compound & functional & remark & result \\
\hline
cubic LaPd$_{3}$(111)/orthorhombic SnS(100) & r²SCAN+rVV10 & this method failed a lab check: work of separation & ideal work of separation (W$_{sep}$) 1.47 J/m^2 \\
hexagonal MoS$_{2}$(0001)/cubic Si(110), coincidence cell 4 & r²SCAN+rVV10 & - & ideal work of separation (W$_{sep}$) 0.289 J/m^2; shortest nearest-neighbor distance across the interface 2.49 Å; interfacial dipole energy 0.0838 eV \\
cubic Ba$_{3}$SnO(100)/ilmenite-type CaSnO$_{3}$(10$\bar{1}$4) & r²SCAN+rVV10 & this method failed a lab check: work of separation & ideal work of separation (W$_{sep}$) 1.71 J/m^2 \\
face-centered cubic Al(100)/orthorhombic SiS$_{2}$(010) & r²SCAN+rVV10 & this method failed a lab check: work of separation & ideal work of separation (W$_{sep}$) 0.23 J/m^2 \\
hexagonal Ta$_{2}$GaC(0001)/orthorhombic ScSi(111) & r²SCAN+rVV10 & - & ideal work of separation (W$_{sep}$) 3.96 J/m^2; shortest nearest-neighbor distance across the interface 2.57 Å; contact potential 1.03 eV \\
chalcopyrite CuInTe$_{2}$(001)/cubic SrTiO$_{3}$(100) & r²SCAN+rVV10 & - & ideal work of separation (W$_{sep}$) 0.353 J/m^2; shortest nearest-neighbor distance across the interface 2.27 Å; interfacial dipole energy 2.26 eV \\
face-centered cubic Pb(110)/tetragonal Zr$_{2}$Si(211) & r²SCAN+rVV10 & - & ideal work of separation (W$_{sep}$) 1.93 J/m^2; shortest nearest-neighbor distance across the interface 2.83 Å; contact potential -0.162 eV \\
R-3m Ba3V2O8(0001) on P-3m1 SnSe2(0001) & r²SCAN+rVV10 & - & ideal work of separation (W$_{sep}$) 0.25 J/m^2; shortest nearest-neighbor distance across the interface 3.43 Å; interfacial dipole energy -0.78 eV \\
cubic V$_{3}$Ge(100)/B1 ThSe(100) & r²SCAN+rVV10 & - & ideal work of separation (W$_{sep}$) 2.01 J/m^2; shortest nearest-neighbor distance across the interface 2.40 Å; contact potential 0.92 eV \\
body-centered cubic V(100)/tetragonal BaNb$_{4}$O$_{6}$(001) & r²SCAN+rVV10 & - & ideal work of separation (W$_{sep}$) 3.84 J/m^2; shortest nearest-neighbor distance across the interface 1.95 Å; contact potential 0.730 eV \\
tetragonal TiH$_{2}$(101)/trigonal Co$_{2}$AlSi$_{2}$(11$\bar{2}$0) & r²SCAN+rVV10 & - & ideal work of separation (W$_{sep}$) 2.45 J/m^2; shortest nearest-neighbor distance across the interface 1.64 Å; contact potential -0.88 eV \\
Pnma LaRhO3(001) on Cmc21 BaMgF4(010) & r²SCAN+rVV10 & - & ideal work of separation (W$_{sep}$) 1.06 J/m^2; shortest nearest-neighbor distance across the interface 2.49 Å; interfacial dipole energy -0.0673 eV \\
orthorhombic LaOS(110)/tetragonal SnO$_{2}$(101) & r²SCAN+rVV10 & - & ideal work of separation (W$_{sep}$) 0.987 J/m^2; shortest nearest-neighbor distance across the interface 2.50 Å; interfacial dipole energy -2.03 eV \\
cubic TiN(100)/tetragonal HgCdTe$_{2}$(001) [zincblende (100)] & r²SCAN+rVV10 & this method failed a lab check: work of separation & ideal work of separation (W$_{sep}$) 0.69 J/m^2 \\
cubic ZnTe(110)/cubic ZnS(110) & r²SCAN+rVV10 & - & ideal work of separation (W$_{sep}$) 0.166 J/m^2; shortest nearest-neighbor distance across the interface 3.57 Å; interfacial dipole energy -0.0551 eV \\
C49 ZrSi$_{2}$(001)/monoclinic Ta$_{2}$O$_{5}$(100) & r²SCAN+rVV10 & this method failed a lab check: work of separation & ideal work of separation (W$_{sep}$) 1.02 J/m^2 \\
cubic NiAl(110)/D03-ordered Fe$_{3}$Al(110) & r²SCAN+rVV10 & - & ideal work of separation (W$_{sep}$) 4.27 J/m^2; shortest nearest-neighbor distance across the interface 2.49 Å; contact potential 0.0688 eV \\
monoclinic HgCdO$_{2}$(11$\bar{1}$)/trigonal La$_{2}$O$_{3}$(0001) & r²SCAN+rVV10 & - & ideal work of separation (W$_{sep}$) 0.88 J/m^2; shortest nearest-neighbor distance across the interface 2.27 Å; interfacial dipole energy -0.12 eV \\
orthorhombic SiS$_{2}$(110)/tetragonal AgLaOS(001), coincidence cell 3 & r²SCAN+rVV10 & - & ideal work of separation (W$_{sep}$) 0.445 J/m^2; shortest nearest-neighbor distance across the interface 2.55 Å; interfacial dipole energy -0.552 eV \\
B1 NdS(100)/cubic CdSe(100) & r²SCAN+rVV10 & this method failed a lab check: work of separation & ideal work of separation (W$_{sep}$) 0.83 J/m^2 \\
cubic AuZn(110)/B2 TbZn(110) & r²SCAN+rVV10 & - & ideal work of separation (W$_{sep}$) 2.54 J/m^2; shortest nearest-neighbor distance across the interface 2.56 Å; contact potential 1.29 eV \\
orthorhombic HfSi$_{2}$(010)/B1 MgO(100), coincidence cell 2 & r²SCAN+rVV10 & this method failed a lab check: work of separation & ideal work of separation (W$_{sep}$) 0.924 J/m^2 \\
trigonal GeO$_{2}$(10$\bar{1}$0)/orthorhombic Si$_{2}$N$_{2}$O(010), coincidence cell 2 & r²SCAN+rVV10 & - & ideal work of separation (W$_{sep}$) 2.68 J/m^2; shortest nearest-neighbor distance across the interface 1.64 Å; interfacial dipole energy 0.731 eV \\
P6/mmm TaB2(10-12) on P42/mnm FeGa3(001) & r²SCAN+rVV10 & this method failed a lab check: work of separation & ideal work of separation (W$_{sep}$) 3.28 J/m^2 \\